First-principles data

Crystal; Space group; System; Functional; Remark; Result
triclinic La3(BO3)S3; P-1; holes; r2SCAN + SOC; -; "thermopower at room temperature for a doping level of 1e+18 cm⁻³ 530 uV/K; thermopower at room temperature for a doping level of 1e+19 cm⁻³ 335 uV/K; thermopower at room temperature for a doping level of 1e+20 cm⁻³ 159 uV/K; thermopower at room temperature for a doping level of 1e+21 cm⁻³ 38 uV/K"
La2MgTiO6; P21/c; F on O's site, site 4e at 0.33 0.22 0.04; r2SCAN with HSE06 band edges; further charges may be stable; "(0/+) donor level above the valence band 4.10 eV; (0/+) donor level below the conduction band 0.84 eV"
monoclinic Co2SbAsS2; P21; uniaxial [001] strain of +1%; PBEsol; -; lowest optical phonon frequency at Γ (imaginary shown as negative) 122.8 cm⁻¹
tetragonal ordered Mg0.25Zn0.75S; I-42m; (110) slab, terminated by MgZnS2 over Zn2S2, from the bulk band edges; r2SCAN; -; conduction band minimum below the vacuum level 3.25 eV
Ag4Zn2Al; Cmmm; -; PET-OMat-S (machine-learned potential); -; lowest optical phonon frequency at Γ (imaginary shown as negative) 54.83 cm⁻¹
orthorhombic La3P2Te; Immm; -; r2SCAN+rVV10; -; E_form -1.86 eV per atom
cubic Zr3Zn; Pm-3n; -; r2SCAN; -; "reflectance at 450 nm 66 %; reflectance at 550 nm 61 %; reflectance at 633 nm 67 %; reflectance at 650 nm 66 %"
trigonal K3NaMn2Cl9; P-3m1; -; r2SCAN+U+rVV10; -; "minimum manganese–chlorine bond distance d_min 2.38 angstrom; minimum sodium–chlorine bond distance d_min 2.62 angstrom; minimum potassium–chlorine bond distance d_min 3.48 angstrom"